DFT results

YGaF6 (yttrium gallium fluoride) (R-3, No. 148)
functional: PBE
density: 3.35 g/cm³
energy above competing phases: -18 meV/atom
cohesive energy: 5.09 eV/atom

NaOH·H2O (Pna2_1, No. 33)
functional: HSE06
calculated least direct gap: 5.92 eV